DFT results

Calculations on CrIr2Mo (space group I4/mmm) with r2SCAN yield a N(E_F) with SOC of 0.75 per eV per atom.
With r2SCAN+rVV10, we obtain for a film of Ti(0001) on ScN(001) (rock salt type) a separation between the metal and substrate slabs of 1.62 Å.
Calculations on the (010) face of CN2O4Pr2Si (space group P-1) (top layer N, then O, from the bulk band edges) with r2SCAN (remark: 4f levels left out) yield a surface electron affinity χ of 1.74 eV.
With r2SCAN, we obtain for Ni5WZn4 (space group P4/mmm) an elastic shear modulus of 84.8 GPa, a Young's modulus (Y) of 221 GPa, a Poisson's ratio (μ) of 0.30, a density of 10.3 g/cm^3, a bulk modulus of elasticity of 188 GPa and an elastic anisotropy (universal index) of 1.2.